DFT results

According to r2SCAN meta-GGA, LaPt4Al (space group Cmmm) has an Al quadrupolar coupling constant CQ (absolute value) of 9.47 MHz and a highest Al NQR frequency of 2.65 MHz.
According to r2SCAN meta-GGA, Zr2Ti3Nb2 (space group C2/m) has a Nb quadrupolar coupling constant CQ (absolute value) of 13.2 MHz and a highest Nb NQR frequency of 2.07 MHz.
At the r2SCAN+U level, tetragonal BaLuCuFeO5 (space group P4mm) shows a Lu quadrupolar coupling constant CQ (absolute value) of 98.1 MHz, a highest Lu NQR frequency of 21.0 MHz, a copper electric field gradient (Vzz) of -8.27 ×10²¹ V/m², a (Vxx − Vyy)/Vzz at the Cu site of 0.00, a Cu quadrupolar coupling constant CQ (absolute value) of 44.0 MHz and a highest Cu NQR frequency of 22.0 MHz.
At the r2SCAN meta-GGA level, tetragonal intermetallic Mg5PdIn2 (space group I4/mmm) shows an In quadrupolar coupling constant CQ (absolute value) of 26.8 MHz and a highest In NQR frequency of 4.46 MHz.